Simulation summary

## In₂PdNi (P4/mmm)
HISS results
lowest ω_opt(Γ) (< 0 if imaginary): 68.10 cm^-1

## ZrTiSnS₆ (R3), -1% biaxial strain in the (0001) plane
rev-vdW-DF2 results
calculated VBM–CBM gap: 0.3 eV

## NbCoNiRu (Pmmm)
r2SCAN meta-GGA results
volume per atom: 13 Å³/atom

## ZnO-Al₂O₃-SiO₂-SnO₂ glass (molar ratio 69.9:7.5:14:8.6)
r2SCAN+rVV10 results
remark: a learned potential made the glass
density ρ: 4.89 g/cm^3

## Y6Ru5Ag (Immm), (001) surface, 14.3 Å film
r2SCAN+D3(BJ)+SOC results
WF: 3.6 eV

## MgCd₂S₃ (P-3m1), -1.5% biaxial strain in the (0001) plane
DFT-LDA results
calculated VBM–CBM gap: 0.6 eV

## NiTaO₄ (I4₁md)
r2SCAN+U and HSE06 results
electronic part of the relative permittivity (εel): 7.04
ionic permittivity: 22.3
n: 2.65
optical anisotropy Δn: 0.580
reflectance R (hν < Eg): 0.205
electronic dipole polarizability: 10.3 Å³ per formula unit

## Cu6ZrWS8 (F-43m)
r2SCAN meta-GGA results
Pugh's ratio B/G: 1.58
longitudinal acoustic velocity: 4.15 km/s
vt: 2.43 km/s
average sound velocity: 2.70 km/s
Debye temperature TD: 292 K
minimum lattice contribution to the thermal conductivity: 0.66 W/m·K